Calculated properties

RPA+ on r2SCAN's orbitals predicts that $\mathrm{Li_{i}}$ diffusion in monoclinic HfO$_2$ (1+ charge state) (remark: this method missed its lab check) has an E$_{mig}$ (within the (1 0 0) plane) of 1.29 eV.
r2SCAN gives Na migration by the vacancy mechanism in MgO (Fm-3m) (rock-salt, on Mg's site, paired with a vacancy of Mg, charge -3) (remark: The guest and the vacancy have formal charges of one sign, so they may repel, and be kept together only by the definition) a ΔE$_m$ for 3D migration of 1.75 eV and a maximum E$_{saddle}$ among steps that move the dopant of 1.75 eV.
RPA+ on r2SCAN's orbitals predicts that $\mathrm{N_{i}}$ diffusion in ZnO (1+ charge state, unpaired electrons: 2) (remark: this method missed its lab check) has a ΔE$_m$ for three-dimensional migration of 2.71 eV.
HSE06 gives $\mathrm{Pt_{i}}$ diffusion in ordered crystalline ZnGaInO$_4$ (2+ charge state) a migration barrier along [0 1 0] of 2.43 eV.
HSE06 predicts that vacancy-mediated indium diffusion on the aluminum sublattice in θ-Al$_2$O$_3$ (3- charge state) has a migration barrier along [0 1 0] of 2.62 eV.
HSE06 on a learned potential's paths gives O migration by the vacancy mechanism in ZnAl2O4 spinel (Fd-3m) (charge: -2, path: the easiest) a migration energy barrier of 1.45 eV.
r2SCAN predicts that vacancy-mediated boron diffusion on the carbon sublattice in 3C-SiC (1+ charge state) (remark: this method missed its lab check) has a ΔE$_m$ for three-dimensional migration of 5.63 eV.
HSE06 predicts that $\mathrm{N_{i}}$ diffusion in zircon-type HfSiO$_4$ (3+ charge state) (remark: this method missed its lab check) has a ΔE$_m$ for three-dimensional migration of 2.72 eV.